Within r2SCAN, Zr4NiSi in I422, No. 97 is found to have a mean Bader basin volume (Zr) of 18.3 Å³, a mean Bader basin volume (Ni) of 18.5 Å³ and a mean Bader basin volume (Si) of 21.8 Å³. YFeCo in Imma, No. 74 was studied in r2SCAN, where its formation energy equals -0.07 eV/atom. Ti4VZn in C2/m, No. 12 was studied in r2SCAN, where its formation energy equals -0.08 eV/atom. Hf2TiSe4Te2 in C2/m was studied in r²SCAN+D3(BJ)-ATM+SOC, where its computed band gap equals 0.00 eV. Within r²SCAN with HSE06 band edges, an oxygen vacancy in La2SiO5 in C2/c, No. 15 (site 8f at 0.02 0.09 0.89, in the growth that favours it most) (remark: further charges may be stable) is found to have a formation energy with Fermi level in mid gap of -0.31 eV. Y6Si2PTe3 in C2/m (+2% biaxial strain in the (001) plane) was studied in PET-OMat-S (machine-learned potential), where its energy relative to the unstrained cell equals 7.324 meV/atom and its mean in-plane stress, positive in tension equals 2.133 GPa. Rb3Er(PO4)2 in P-3m1, No. 164 was studied in r2SCAN, where its electrons per atom (filled shells, O 2p) equals 5.1 and its band centre from the valence band top (filled shells, O 2p) equals -2.38 eV. P213 PtAl(111) on Fm-3m Rb2PbCl6(111) was studied in r²SCAN+rVV10, where its shortest distance across equals 2.29 Å and its interface dipole equals -0.484 eV. Pd6PtIn2 in Fmmm, No. 69 was studied in r2SCAN, where its states at the Fermi level per eV per atom of its element (Pd 4d) equals 0.38, its states at the Fermi level per eV per atom of its element (Pt 5d) equals 0.55, its states at the Fermi level per eV per atom of its element (In 5s) equals 0.11 and its states at the Fermi level per eV per atom of its element (In 5p) equals 0.20. Within r2SCAN, Mg6Pd5Cu in Immm is found to have a nearest neighbours (Mg–Pd) of 2.71 Å and a nearest neighbours (Mg–Cu) of 2.73 Å. Ba6ZnIn3 in P2_1/m, No. 11 was studied in r2SCAN, where its mean Bader charge (Ba) equals 0.96 e, its mean Bader charge (Zn) equals -1.47 e and its mean Bader charge (In) equals -1.43 e. SrCrF5 in P2_12_12_1, No. 19 was studied in r²SCAN+U, where its mean spins with what they induce (Cr) equals 3 μB. Li3PSe4 in I-42m was studied in PBEsol, where its volume equals 22.5 Å³/atom. CsRbLi2Hg2Te4 in Cmm2, No. 35 was studied in r2SCAN, where its mean electronic relative permittivity equals 5.032 and its long-wavelength refractive index (mean over directions) equals 2.243. Y2Sc in C2/m, No. 12 was studied in r2SCAN, where its volume equals 30.5 Å³/atom. Within HSE06 + SOC, conduction-band electrons in AgInW2O8 in P2/c, No. 13 is found to have a Seebeck coefficient at 300 K (doping 1e+18 per cm³) of -728 μV/K, a Seebeck coefficient at 300 K (doping 1e+19 per cm³) of -530 μV/K, a Seebeck coefficient at 300 K (doping 1e+20 per cm³) of -333 μV/K and a Seebeck coefficient at 300 K (doping 1e+21 per cm³) of -147 μV/K. Within r2SCAN, La2PdAs2 in P63/mmc is found to have a density of 6.98 g/cm³, an energy above competing phases of 1 meV/atom, a cohesive energy of 5.11 eV/atom and a states at Fermi level of 0.12 per eV per atom. MgRuP in P-62m, No. 189 was studied in r2SCAN, where its mean Bader charge (Mg) equals 1.66 e, its mean Bader charge (Ru) equals -0.50 e and its mean Bader charge (P) equals -1.16 e. Within r²SCAN + SOC, valence-band holes in Bi2S3 in R-3m, No. 166 (remark: The undoped crystal's own electrons and holes change the coefficient by 10 μV/K or more up to 10¹⁹ per cm³ at 600 K and up to 10²⁰ at 900 K, and the second set's often at heavier doping and lower temperature too. Those values, of which some even have their sign reversed, hang on the gap, and on giving electrons and holes the same relaxation time. r2SCAN usually makes a gap too narrow. HSE06 gives these bands a gap of 0.61 eV) is found to have a Seebeck coefficient at 900 K (doping 1e+18 per cm³) of -68 μV/K, a Seebeck coefficient at 900 K (doping 1e+19 per cm³) of 149 μV/K, a Seebeck coefficient at 900 K (doping 1e+20 per cm³) of 345 μV/K and a Seebeck coefficient at 900 K (doping 1e+21 per cm³) of 177 μV/K. Within r²SCAN+rVV10, NaYPuBr6 in P-31c, No. 163 is found to have a nearest neighbours (Y–Br) of 2.80 Å, a nearest neighbours (Na–Br) of 2.96 Å and a nearest neighbours (Pu–Br) of 2.98 Å. Within r²SCAN+rVV10 with HSE06 band edges, a nitrogen substitutional on selenium in Cd2SeS in P-4m2, No. 115 (in the growth that favours it most) (remark: further charges may be stable) is found to have a formation energy with Fermi level at valence band top (charge +2) of 4.02 eV, a formation energy with Fermi level at valence band top (charge +1) of 3.97 eV, a formation energy with Fermi level at valence band top (charge 0) of 3.43 eV and a formation energy with Fermi level at valence band top (charge -1) of 3.85 eV. BaLuAgSe2S in Cmcm, No. 63 was studied in r²SCAN+rVV10 shifted to the HSE06 gap, where its computed onset above band gap equals 0.58 eV, its onset of direct absorption at 10 per μm equals 3.79 eV, its direct absorption at 589 nm equals 0.00 per μm and its efficiency of an ideal solar cell 0.5 μm thick by direct absorption equals 6.3 %. NiPdB in Fdd2, No. 43 was studied in r2SCAN, where its width of hyperbolic range equals 0.00 eV and its mean interband ε2 from 800 to 2500 nm equals 40. Within r2SCAN, the (111) face of La4MgCo in F-43m, No. 216 (outermost layer 3 La, subsurface 3 La and La) is found to have a work function of 2.96 eV. Sr4MgTe5 in I4, No. 79 was studied in HSE06, where its computed band gap equals 2.59 eV. Within PBEsol+DMFT, Na3Mn2BiO6 in C2/m, No. 12 (at 15 GPa) is found to have a largest lasting moment of a d shell in the paramagnet of 3.879 μB and a largest instantaneous moment of a d shell of 3.952 μB. Within r2SCAN, Sc4AuCBi in Cmcm, No. 63 is found to have a formation energy of -0.76 eV/atom. SrI2 in Pnma, No. 62 was studied in r²SCAN+rVV10, where its highest phonon frequency equals 154 cm-1, its highest longitudinal phonon frequency at gamma equals 154 cm-1, its mean phonon frequency equals 80 cm-1, its Debye temperature of the mean phonon frequency equals 154 K, its widest phonon gap equals 0 cm-1 and its zero point energy equals 14.9 meV/atom. Within vdW-DF3-opt1, IrCuGaAl in Cmme, No. 67 (remark: doubtful: it includes the strain energy of another functional's geometry) is found to have a formation energy of -0.51 eV/atom. Within r2SCAN, the (111) surface of TaCuSi in P4/nmm is found to have a work function of 4.80 eV. Ta3TiC4 in Pmmm was studied in HSE06, where its formation energy equals -0.85 eV/atom. Ta5Ge3B in P6_3/mcm, No. 193 was studied in r2SCAN, where its electrons per atom (filled shells, B 2p) equals 2.5 and its band centre from the Fermi level (filled shells, B 2p) equals -4.05 eV.